Simulation summary

Ta2V3Mn (P63/mmc)
functional: DFT (r2SCAN)
elastic modulus c11: 353 GPa
elastic modulus c12: 148 GPa
elastic modulus c13: 175 GPa
elastic modulus c33: 351 GPa
elastic modulus c44: 94.1 GPa